Calculated properties

* orthorhombic BaSnS3 (Pnma), missing barium atom (v_{Ba}): r²SCAN+rVV10 with HSE06 band edges (remark: further charges may be stable) (4+/2+) charge transition level above the VBM 0.33 eV, (4+/2+) charge transition level below the CBM 1.36 eV, (2+/0) charge transition level above the VBM 0.68 eV, (2+/0) charge transition level below the CBM 1.01 eV, (0/2-) charge transition level above the VBM 0.98 eV, (0/2-) charge transition level below the CBM 0.71 eV
* rhombohedral Sc6TeO12 (R-3), scandium on the tellurium site (Sc_{Te}): DD-RSH-CAM (2-/3-) charge transition level above the VBM 2.45 eV, (2-/3-) charge transition level below the CBM 4.24 eV
* monoclinic CsTeSe3 (P21/c), hydrogen at an interstitial site (H_{i}): DD-RSH-CAM (1+/1-) charge transition level above the VBM 0.59 eV, (1+/1-) charge transition level below the CBM 0.90 eV
* Cu2HgSiSe3S (Cm), P on Si's site: HSE (1+/0) charge transition level above the VBM 1.08 eV, (1+/0) charge transition level below the CBM 0.00 eV
* YSc3Se6 (P21/m), Y vacancy: HSE (remark: further charges may be stable) (1+/1-) charge transition level above the VBM 0.06 eV, (1+/1-) charge transition level below the CBM 1.11 eV, (1-/3-) charge transition level above the VBM 0.50 eV, (1-/3-) charge transition level below the CBM 0.67 eV
* monoclinic CaMgGe2O6 (C2/c), lithium at the magnesium position (Li_{Mg}): DD-RSH-CAM (3+/2+) charge transition level above the VBM 1.45 eV, (3+/2+) charge transition level below the CBM 5.71 eV, (0/1-) charge transition level above the VBM 2.57 eV, (0/1-) charge transition level below the CBM 4.59 eV
* tetragonal AgGaGeS4 (I-4), iron at the gallium position (Fe_{Ga}): DD-RSH-CAM (0/1-) charge transition level above the VBM 1.93 eV, (0/1-) charge transition level below the CBM 1.81 eV
* YB3O6 (Ibam), O vacancy, site 16k at 0.15 0.4 0.15: DD-RSH-CAM (2+/0) charge transition level above the VBM 5.08 eV, (2+/0) charge transition level below the CBM 4.06 eV, (0/1-) charge transition level above the VBM 7.81 eV, (0/1-) charge transition level below the CBM 1.33 eV, (1-/2-) charge transition level above the VBM 8.14 eV, (1-/2-) charge transition level below the CBM 1.00 eV